Within DFT-LDA, full-Heusler VFe2Al is found to have a conventional cell volume (Z = 4) of 175.3 Å³ and a volume per atom of 10.95 Å³.
Within HSE, La2PSb (No. 166) is found to have a conventional cell volume (hexagonal axes) of 372.3 Å³ and a number of formula units Z of 3.
LaAgSn (No. 186) was studied in r²SCAN, where its unit-cell volume equals 160.8 Å³, its number of formula units Z equals 2 and its volume per atom equals 26.80 Å³.
Within r²SCAN, Pd5Ag2Si3 (Pnma) is found to have a cell volume V of 604.0 Å³ and a number of formula units Z of 4.
TaTi3Si4 (Pmmm) was studied in PET-OMat-S (machine-learned potential), where its cell volume V (8 atoms) equals 120.3 Å³.
PbFCl-type SrClF was studied in B3LYP, where its cell volume V (6 atoms) equals 124.0 Å³ and its volume per atom equals 20.66 Å³.
Ca2P (No. 166) was studied in DFT-LDA, where its cell volume V (hexagonal axes, Z = 3) equals 292.2 Å³.
Within MACE-MPA-0 (machine-learned potential), AuInAg (No. 166) is found to have a unit cell volume (hexagonal axes, Z = 6) of 417.2 Å³ and a volume per atom of 23.18 Å³.
Within SevenNet-l3i5 (machine-learned potential), RuIrGe (No. 129) (remark: doubtful: it relaxed to a cell whose proportions differ from the given one's by over 8%) is found to have a unit cell volume (Z = 2) of 88.98 Å³ and a volume per atom of 14.83 Å³.
NaCu2PSe4 (I-42m) was studied in vdW-DF-cx, where its unit cell volume equals 358.5 Å³ and its number of atoms in the cell equals 16.
Hg4(BF4)F (Cm) was studied in optB86b-vdW, where its cell volume equals 403.6 Å³ and its number of atoms in the cell equals 20.
Within r²SCAN, Dion–Jacobson RbPrTa2O7 (No. 123) is found to have a unit-cell volume of 168.0 Å³ and a number of formula units Z of 1.
Hf2VC3 (No. 10) was studied in PET-OMat-S (machine-learned potential), where its unit cell volume (12 atoms) equals 136.8 Å³.
Within r²SCAN, Ba6GaBiO2 (No. 123) is found to have a unit cell volume (Z = 1) of 323.6 Å³.
CeCo5P3 (No. 123) was studied in r²SCAN, where its conventional cell volume equals 116.8 Å³, its number of atoms in the cell equals 9 and its volume per atom equals 12.98 Å³.
Within GGA-PBEsol, C5SiN8 (No. 82) is found to have a unit cell volume (28 atoms) of 178.2 Å³ and a volume per atom of 6.363 Å³.
Ta2Ge (Pnma) was studied in r²SCAN, where its unit cell volume equals 202.1 Å³ and its number of formula units Z equals 4.
Within HISS, Sn5SiGe2 (Cm) is found to have a cell volume V of 468.0 Å³ and a number of formula units Z of 2.
Within HSEsol+SOC, BaAuSiGe2 (I4mm) is found to have a unit-cell volume (10 atoms) of 209.9 Å³ and a volume per atom of 20.99 Å³.
Within GFN1-xTB (tight binding), CuPt-type InAlP2 is found to have a unit cell volume (hexagonal axes) of 285.5 Å³ and a number of formula units Z of 3.
Within r²SCAN, Pd3Se4 (C2/m) is found to have a unit-cell volume of 276.0 Å³, a number of atoms in the cell of 14 and a volume per atom of 19.72 Å³.
Within optB88-vdW, Ca3STe2 (P-3m1) is found to have a conventional cell volume (Z = 1) of 174.9 Å³ and a volume per atom of 29.15 Å³.
Within r²SCAN, Hf5GaAs3 (No. 193) is found to have a cell volume of 324.9 Å³ and a number of atoms in the cell of 18.
Ti6Zn2As (No. 189) was studied in GGA-PBEsol, where its cell volume V (9 atoms) equals 142.6 Å³.